Calculations on KTaO3(110) with a Cr(110) overlayer with r2SCAN+rVV10 (remark: this method failed a lab check: a work of adhesion's change between two substrates) yield a Young contact angle θ_Y of 112 deg.